Ni6IrPt (P4/mmm) by DFT-r2SCAN => number of 3d electrons per nickel atom in filled states 8.7, nickel 3d band centre (filled states only, Fermi level at zero) -2.34 eV, number of 5d electrons per iridium atom in filled states 8.1, iridium 5d band centre (filled states only, Fermi level at zero) -3.41 eV, number of 5d electrons per platinum atom in filled states 9.1, platinum 5d band centre (filled states only, Fermi level at zero) -3.87 eV
Cu(IO3)(OH) (Pnma) by r2SCAN+rVV10 => number of 2p electrons per oxygen atom in filled states 5.0, occupied O 2p band center relative to the valence band maximum -3.44 eV
MgRhAg (P3m1) by DFT-r2SCAN => number of 4d electrons per rhodium atom in filled states 8.9, rhodium 4d band centre (filled states only, Fermi level at zero) -1.49 eV, number of 4d electrons per silver atom in filled states 9.8, silver 4d band centre (filled states only, Fermi level at zero) -4.84 eV
BiCoSeO6 (P-31c) by r2SCAN+U => number of 4p electrons per selenium atom in filled states 1.4, occupied Se 4p band center relative to the valence band maximum -6.90 eV, number of 2p electrons per oxygen atom in filled states 4.9, occupied O 2p band center relative to the valence band maximum -3.36 eV
Pd14PtBi (Amm2) by DFT-r2SCAN => number of 4d electrons per palladium atom in filled states 9.3, palladium 4d band centre (filled states only, Fermi level at zero) -2.48 eV, number of 5d electrons per platinum atom in filled states 9.0, platinum 5d band centre (filled states only, Fermi level at zero) -2.99 eV, number of 6s electrons per bismuth atom in filled states 1.7, bismuth 6s band centre (filled states only, Fermi level at zero) -11.53 eV
Ba3Al2S6 (C2/c) by r2SCAN+rVV10 => number of 5p electrons per barium atom in filled states 6.0, occupied Ba 5p band center relative to the valence band maximum -11.92 eV, number of 3p electrons per aluminum atom in filled states 1.7, number of 3p electrons per sulfur atom in filled states 5.1, occupied S 3p band center relative to the valence band maximum -1.62 eV
NbGaAl (Cmcm) by DFT-r2SCAN => number of 4d electrons per niobium atom in filled states 4.4, niobium 4d band centre (filled states only, Fermi level at zero) -2.12 eV, number of 4s electrons per gallium atom in filled states 1.0, gallium 4s band centre (filled states only, Fermi level at zero) -6.70 eV, number of 4p electrons per gallium atom in filled states 2.1, gallium 4p band centre (filled states only, Fermi level at zero) -3.35 eV
Ti3Nb3Ge2Si (P-62m) by DFT-r2SCAN => number of 4p electrons per germanium atom in filled states 3.0, germanium 4p band centre (filled states only, Fermi level at zero) -3.64 eV, number of 3p electrons per silicon atom in filled states 3.1, silicon 3p band centre (filled states only, Fermi level at zero) -3.53 eV
BiAuO2 (P2_1/m) by DFT-r2SCAN => number of 2p electrons per oxygen atom in filled states 5.0, occupied O 2p band center relative to the valence band maximum -3.66 eV
Ag10Si3S11 (P-1) by DFT-r2SCAN => number of 4d electrons per silver atom in filled states 9.8, occupied Ag 4d band center relative to the valence band maximum -3.44 eV, number of 3p electrons per silicon atom in filled states 2.2, number of 3p electrons per sulfur atom in filled states 4.8, occupied S 3p band center relative to the valence band maximum -3.38 eV
USbS (P4/nmm) by DFT-r2SCAN => number of 6d electrons per uranium atom in filled states 2.2, number of 5f electrons per uranium atom in filled states 3.2, uranium 5f band centre (filled states only, Fermi level at zero) -0.51 eV, number of 5s electrons per antimony atom in filled states 1.6, antimony 5s band centre (filled states only, Fermi level at zero) -9.62 eV, number of 5p electrons per antimony atom in filled states 3.2
Cs8AuBr3 (R-3m) by r2SCAN+rVV10 => number of 5p electrons per cesium atom in filled states 6.0, cesium 5p band centre (filled states only, Fermi level at zero) -11.05 eV, number of 5d electrons per gold atom in filled states 10, gold 5d band centre (filled states only, Fermi level at zero) -4.42 eV, number of 4p electrons per bromine atom in filled states 5.8, bromine 4p band centre (filled states only, Fermi level at zero) -4.98 eV
C14H20N6O8S2Zn (P-1) by r2SCAN+rVV10 => number of 2p electrons per nitrogen atom in filled states 3.4, occupied N 2p band center relative to the valence band maximum -4.82 eV, number of 1s electrons per hydrogen atom in filled states 0.5, occupied H 1s band center relative to the valence band maximum -7.09 eV, number of 3p electrons per sulfur atom in filled states 4.4, occupied S 3p band center relative to the valence band maximum -1.60 eV
Ni2TaAl (P6_3/mmc) by DFT-r2SCAN => number of 3d electrons per nickel atom in filled states 8.8, nickel 3d band centre (filled states only, Fermi level at zero) -2.66 eV, number of 5d electrons per tantalum atom in filled states 4.0, tantalum 5d band centre (filled states only, Fermi level at zero) -2.96 eV, number of 3p electrons per aluminum atom in filled states 2.6, aluminum 3p band centre (filled states only, Fermi level at zero) -3.63 eV
SmCdTl (P63/mmc) by DFT-r2SCAN => number of 5d electrons per samarium atom in filled states 2.3, samarium 5d band centre (filled states only, Fermi level at zero) -1.81 eV, number of 4d electrons per cadmium atom in filled states 9.9, cadmium 4d band centre (filled states only, Fermi level at zero) -9.18 eV, number of 6s electrons per thallium atom in filled states 1.4, thallium 6s band centre (filled states only, Fermi level at zero) -7.02 eV
tetragonal Mn2B (I4/mcm) by DFT-r2SCAN => number of 3d electrons per manganese atom in filled states 5.8, manganese 3d band centre (filled states only, Fermi level at zero) -2.63 eV, number of 2p electrons per boron atom in filled states 2.7, boron 2p band centre (filled states only, Fermi level at zero) -4.69 eV
Cs2GaTiI6 (Immm) by r2SCAN+U+rVV10 => number of 5p electrons per cesium atom in filled states 6.0, occupied Cs 5p band center relative to the valence band maximum -7.96 eV, number of 4s electrons per gallium atom in filled states 1.9, occupied Ga 4s band center relative to the valence band maximum -3.43 eV, number of 4p electrons per gallium atom in filled states 1.2, number of 3d electrons per titanium atom in filled states 2.6
BaCu(SeO3)2 (Pmn2_1) by r2SCAN+U => number of 2p electrons per oxygen atom in filled states 5.0, occupied O 2p band center relative to the valence band maximum -2.82 eV
C8H8CuF6N4Sb (P-1) by r2SCAN+rVV10 => number of 3d electrons per copper atom in filled states 9.6, occupied Cu 3d band center relative to the valence band maximum -0.94 eV, number of 5s electrons per antimony atom in filled states 0.6, occupied Sb 5s band center relative to the valence band maximum -10.71 eV, number of 5p electrons per antimony atom in filled states 0.8, occupied Sb 5p band center relative to the valence band maximum -7.55 eV
VNCl4 (P-1) by r2SCAN+U+rVV10 => number of 3d electrons per vanadium atom in filled states 3.3, occupied V 3d band center relative to the valence band maximum -2.61 eV, number of 2p electrons per nitrogen atom in filled states 3.4, occupied N 2p band center relative to the valence band maximum -4.11 eV, number of 3p electrons per chlorine atom in filled states 5.1, occupied Cl 3p band center relative to the valence band maximum -2.55 eV
Y4InAlO (Cmcm) by DFT-r2SCAN => number of 4d electrons per yttrium atom in filled states 1.8, yttrium 4d band centre (filled states only, Fermi level at zero) -2.10 eV, number of 5s electrons per indium atom in filled states 1.2, indium 5s band centre (filled states only, Fermi level at zero) -5.70 eV, number of 5p electrons per indium atom in filled states 2.7, indium 5p band centre (filled states only, Fermi level at zero) -1.50 eV
Pu2SeF4 (R-3m) by r2SCAN+U => number of 2p electrons per fluorine atom in filled states 5.5, occupied F 2p band center relative to the valence band maximum -5.72 eV
NaGd2TaO6 (P2_1/c) by DFT-r2SCAN => number of 2p electrons per oxygen atom in filled states 4.9, occupied O 2p band center relative to the valence band maximum -1.73 eV
TaNb3V8 (P3m1) by DFT-r2SCAN => number of 5d electrons per tantalum atom in filled states 4.0, tantalum 5d band centre (filled states only, Fermi level at zero) -1.54 eV, number of 4d electrons per niobium atom in filled states 4.3, niobium 4d band centre (filled states only, Fermi level at zero) -1.54 eV, number of 3d electrons per vanadium atom in filled states 4.0, vanadium 3d band centre (filled states only, Fermi level at zero) -1.29 eV